DFT results

r²SCAN gives NaYSiS4 [No. 4] a cell volume (14 atoms) of 316.8 Å³ and a volume per atom of 22.63 Å³.
DFT-LDA predicts that wurtzite AlAs has a cell volume of 90.52 Å³ and a number of formula units Z of 2.
mBEEF gives Li3AgLu4Se8 [No. 164] a cell volume of 358.3 Å³, a number of atoms in the cell of 16 and a volume per atom of 22.39 Å³.
r²SCAN gives NiSn [No. 12] a cell volume (Z = 8) of 261.9 Å³ and a volume per atom of 16.37 Å³.
SevenNet-0 (machine-learned potential) predicts that Sc2HfS4 [No. 65] has a cell volume (Z = 2) of 278.6 Å³.
SevenNet-l3i5 (machine-learned potential) predicts that EuSnF7 [No. 4] has a cell volume (18 atoms) of 294.1 Å³.
r²SCAN gives Cu3Ga3Al [No. 156] a cell volume (Z = 1) of 105.2 Å³.
HSE06+D3 predicts that Sn3GeS8 [P-3m1] has a cell volume of 252.4 Å³, a number of formula units Z of 1 and a volume per atom of 21.03 Å³.
r²SCAN predicts that K2LiRh3F12 [No. 166] has a cell volume (hexagonal axes, Z = 3) of 798.1 Å³.
PBE+U predicts that AgMnP2O7 [No. 4] has a cell volume of 282.0 Å³, a number of atoms in the cell of 22 and a volume per atom of 12.82 Å³.
r²SCAN predicts that Hf2Zr2WC5 [No. 12] has a cell volume of 242.8 Å³ and a number of formula units Z of 2.
r²SCAN predicts that Gd2Ru3Os2Ga9 [No. 139] has a cell volume (Z = 2) of 509.4 Å³ and a volume per atom of 15.92 Å³.
revPBE gives cubic perovskite CsCaF3 a cell volume (Z = 1) of 101.6 Å³.
r²SCAN+rVV10 predicts that Au2BrCl [No. 51] has a cell volume (8 atoms) of 208.8 Å³.
r²SCAN gives Heusler ScCu2In [Fm-3m] a cell volume of 257.4 Å³ and a number of atoms in the cell of 16.
GGA-PBE gives Sn3Si2C4Ge [No. 1] a cell volume of 155.9 Å³, a number of formula units Z of 1 and a volume per atom of 15.59 Å³.
BEEF-vdW predicts that Ba2Zn3 [R-3m] has a cell volume (hexagonal axes, Z = 3) of 525.4 Å³.
GGA-PBEsol predicts that SrLuZn2Si2 [No. 164] has a cell volume of 122.4 Å³ and a number of atoms in the cell of 6.
HSE predicts that HfTiZrNi4Si4 [No. 44] has a cell volume of 297.4 Å³ and a number of formula units Z of 2.
r²SCAN+rVV10 gives Sr2Pd3In [R-3m] a cell volume (hexagonal axes, 18 atoms) of 387.7 Å³ and a volume per atom of 21.54 Å³.
GGA-PBEsol gives Hf2ZrNbO8 [No. 25] a cell volume (12 atoms) of 128.9 Å³.
HSE gives MgPbSnSe3 [No. 156] a cell volume (6 atoms) of 154.3 Å³.
r²SCAN gives Fe6NiRh4Ga [No. 123] a cell volume (24 atoms) of 307.2 Å³.
r²SCAN predicts that SrNi2SiGe [No. 42] has a cell volume (20 atoms) of 345.7 Å³.